{"compound": "AgHg2AlS4", "space_group": "I-4", "method": "phonons at Γ and the response to a field (r2SCAN)", "static dielectric constant εs (AMSET input)": 14.5, "effective polar optical phonon energy ħω_po [meV]": 21}
{"compound": "HgZn3Se4", "space_group": "Pmn21", "method": "phonons at Γ and the response to a field (r2SCAN+rVV10)", "static dielectric constant εs (AMSET input)": 11.3, "effective polar optical phonon energy ħω_po [meV]": 22}
{"compound": "Cd2TeSe", "space_group": "R3m", "method": "phonons at Γ and the response to a field (r2SCAN)", "static dielectric constant εs (AMSET input)": 10.8, "effective polar optical phonon energy ħω_po [meV]": 22}
{"compound": "chalcopyrite MgSnAs2", "space_group": "I-42d", "system": "temperature: 900, bands: hse06, carriers: electrons, doping: 19", "method": "phonons at Γ and the response to a field (r2SCAN)", "static dielectric constant εs (AMSET input)": 12.1, "effective polar optical phonon energy ħω_po [meV]": 31}
{"compound": "MgCd4S5", "space_group": "I-4", "method": "phonons at Γ and the response to a field (r2SCAN+rVV10)", "static dielectric constant εs (AMSET input)": 8.2, "effective polar optical phonon energy ħω_po [meV]": 38}
{"compound": "Ge4SiTe5", "space_group": "R3m", "system": "temperature: 600, bands: hse06, carriers: electrons, doping: 19", "method": "phonons at Γ and the response to a field (r2SCAN+rVV10)", "static dielectric constant εs (AMSET input)": 95.9, "effective polar optical phonon energy ħω_po [meV]": 21}